Computed values

## AuCuGa2Se4 (I-42m)
DFT-r2SCAN results
unit cell volume: 370.5 Å³
number of atoms in the cell: 16

## Ge2Hf2SiTi3Zr (Amm2)
DFT-PBEsol results
unit cell volume (Z = 2): 310.7 Å³
volume per atom: 17.26 Å³

## Ta3VW4 (P4/mmm)
DFT-PBEsol results
unit cell volume: 127.6 Å³
number of atoms in the cell: 8

## MoNbTi (Imma)
DFT-r2SCAN results
unit cell volume (Z = 4): 212.1 Å³